First-principles data

- Rb3SrZn2F9 (space group P-3m1, no. 164): DFT-r2SCAN electron density-of-states effective mass 0.50 m_0, effective conduction band density of states (300 K) 8.8e+18 per cm³, ΔE to next CB 2.66 eV, mh 2.5 m_0, m*_DOS,h 12 m_0, hole effective density of states (Nv) at 300 K 1.1e+21 per cm³
- gallium(III) nitride (GaN), Sn_Ga–F_N pair: DFT-HSE06 (+1/+3) defect level above the top of the valence band 1.24 eV, (+1/+3) defect level below the bottom of the conduction band 1.95 eV
- K2BaThSe4 (space group P2/m, no. 10): r2SCAN+rVV10 effective electron mass in the b direction 0.51 m_0, effective electron mass m*e (∥ [101]) 0.68 m_0, effective electron mass m*e (∥ [10−1]) 2.7 m_0
- MnGaAl (space group P4/nmm, no. 129): DFT-r2SCAN largest atomic magnetic moment 2.58 μ_B, magnetisation μ0M 0.00 T, absolute spin polarisation at the Fermi level 0.00 %, energetic preference for ferromagnetism over the lowest-lying alternative ordering -25 meV per magnetic atom